{"compound": "CuLi2Ge", "space_group": "F-43m", "method": "PET-OMAD-S (machine-learned potential)", "volume of the conventional unit cell (16 atoms) [Å³]": 203.0}
{"compound": "hcp Lu", "method": "r2SCAN+D3", "volume of the conventional unit cell [Å³]": 57.46, "number of atoms in the cell": 2, "volume per atom [Å³]": 28.73}
{"compound": "lithium niobate-type ZnGeO3", "method": "LDA", "volume of the conventional unit cell (hexagonal axes, 30 atoms) [Å³]": 278.0}
{"compound": "AsPS3", "space_group": "C2/m", "method": "optB88-vdW", "volume of the conventional unit cell (20 atoms) [Å³]": 426.8}